Computed values

crystal; space group; case; functional; result
monoclinic TiMnAu6; C2/m, #12; -; DFT (PBEsol); "longitudinal sound velocity v_l (polycrystalline) 3.731 km s⁻¹; aggregate shear-wave velocity V_S 1.648 km s⁻¹; θ_D from elastic constants 217.8 K"
Ga2Al8P4Sb5As; C2; -1% biaxial strain in the (001) plane; M06; theoretical minimum direct energy gap 1.923 eV
orthorhombic Mg3Al7Si4O22; Amm2, #38; -; hybrid DFT (HSE06); theoretical bandgap energy 3.13 eV
tetragonal VMnGa; I4mm, #107; [001] axis strained uniaxially by -1.5%; PET-OMat-S (machine-learned potential); frequency of the lowest Γ-point optical mode (negative values denote imaginary frequencies) 183.7 cm-1